DFT results

Within r2SCAN+rVV10 with HSE06 band edges, Pbcn Mo2C(101) on P-3m1 La2O3(01-11) (remark: this method failed a lab check: a barrier's change between two metals on one substrate) is found to have an n-type SBH of 1.63 eV and a p-type SBH of 3.64 eV.
Within r2SCAN+rVV10 with HSE06 band edges, the Ru(0001)/1L SnS$_{2}$ junction (remark: the sheet didn't stay whole; this method failed a lab check: a barrier's change between two contacts, against spectra) is found to have an n-type SBH of 0.891 eV and a p-type SBH of 1.57 eV.